DFT results

r²SCAN shifted to the HSE06 gap predicts that Li3HoBi2S6 (space group C2/m) has a refractive index at long wavelengths of 2.79, an electronic permittivity of 7.77, a refractive index at 589 nm of 3.05, a birefringence at long wavelengths of 0.146, a birefringence at 589 nm of 0.199 and a Abbe number of 8.6.
r²SCAN shifted to the HSE06 gap gives Na2Sc(CO3)(PO4) (space group P2_1/m) a refractive index at long wavelengths of 1.57, an electronic permittivity of 2.45, a refractive index at 589 nm of 1.58, a birefringence at long wavelengths of 0.085, a birefringence at 589 nm of 0.089 and a Abbe number of 60.
r²SCAN+rVV10 shifted to the HSE06 gap gives Cs3SrSn2Br9 (space group P-3m1) a refractive index at long wavelengths of 1.99, an electronic permittivity of 3.96, a refractive index at 589 nm of 2.14, a birefringence at long wavelengths of 0.009, a birefringence at 589 nm of 0.015 and an onset of direct absorption at 1 per μm of 2.69 eV.
r²SCAN shifted to the HSE06 gap gives KPuTiO6 (space group P-31c) a refractive index at long wavelengths of 2.13, an electronic permittivity of 4.52, a refractive index at 589 nm of 2.24, a birefringence at long wavelengths of 0.320, a birefringence at 589 nm of 0.394 and a Abbe number of 11.
r²SCAN+rVV10 shifted to the HSE06 gap gives Na3LaU2Se6 (space group C2/m) a refractive index at long wavelengths of 2.91, an electronic permittivity of 8.49, a refractive index at 589 nm of 2.01, a birefringence at long wavelengths of 0.816, a birefringence at 589 nm of 0.529 and an onset of direct absorption at 1 per μm of 0.91 eV.
r²SCAN shifted to the HSE06 gap predicts that Ca2Ga2GeO7 (space group P21) has a refractive index at long wavelengths of 1.74, an electronic permittivity of 3.04, a refractive index at 589 nm of 1.77, a birefringence at long wavelengths of 0.041, a birefringence at 589 nm of 0.042 and a Abbe number of 45.
r²SCAN+U shifted to the HSE06 gap predicts that CoWO3F2 (space group Cmcm) has a refractive index at long wavelengths of 1.95, an electronic permittivity of 3.80, a refractive index at 589 nm of 2.01, a birefringence at long wavelengths of 0.074, a birefringence at 589 nm of 0.085 and a Abbe number of 24.
r²SCAN+U shifted to the HSE06 gap predicts that CrTi2O5 (space group P-1) has a refractive index at long wavelengths of 2.38, an electronic permittivity of 5.69, a refractive index at 589 nm of 2.49, a birefringence at long wavelengths of 0.140, a birefringence at 589 nm of 0.295 and an onset of direct absorption at 1 per μm of 1.72 eV.